Computed values

r²SCAN gives rhombohedral MoTeO$_{6}$ (space group R$\bar{3}$) (temp. 600 K) a κ$_{lat}$ of 9.5 W m⁻¹ K⁻¹, a κ$_{L}$ (isotopically pure) of 9.5 W m⁻¹ K⁻¹, a lattice thermal conductivity including grain-boundary scattering (100 nm grains) of 7.6 W m⁻¹ K⁻¹, a phononic thermal diffusivity of 3.0 mm²/s, an isochoric heat capacity per unit volume of 3.12 MJ/(m³ K) and an anharmonic phonon line width in % of frequency (heat-capacity-weighted average) of 4.1.
r2SCAN+rVV10 predicts that rhombohedral AsP (space group R$\bar{3}$m) (temp. 300 K) (remark: metallic, and in good metals electrons carry most of the heat; the lattice part leaves out scattering by electrons, so may be too high) has a κ$_{lat}$ of 21 W m⁻¹ K⁻¹, a κ$_{L}$ (isotopically pure) of 21 W m⁻¹ K⁻¹, a lattice thermal conductivity including grain-boundary scattering (100 nm grains) of 13 W m⁻¹ K⁻¹, a phononic thermal diffusivity of 11 mm²/s, an isochoric heat capacity per unit volume of 1.84 MJ/(m³ K) and an anharmonic phonon line width in % of frequency (heat-capacity-weighted average) of 0.60.
r2SCAN+rVV10 predicts that ThSe2 (space group Pnma) (at 300 K) has a κ$_{L}$,a of 1.8 W m⁻¹ K⁻¹, a κ$_{L}$ along b of 1.5 W m⁻¹ K⁻¹ and a κ$_{lat}$ (c axis) of 1.6 W m⁻¹ K⁻¹.
r²SCAN predicts that trigonal SrGe$_{4}$O$_{9}$ (space group P321) (temp. 300 K) has a κ$_{lat}$ of 1.9 W m⁻¹ K⁻¹, a κ$_{L}$ (isotopically pure) of 2.0 W m⁻¹ K⁻¹, a lattice thermal conductivity including grain-boundary scattering (100 nm grains) of 1.8 W m⁻¹ K⁻¹, a phononic thermal diffusivity of 0.83 mm²/s, an isochoric heat capacity per unit volume of 2.33 MJ/(m³ K) and an anharmonic phonon line width in % of frequency (heat-capacity-weighted average) of 2.0.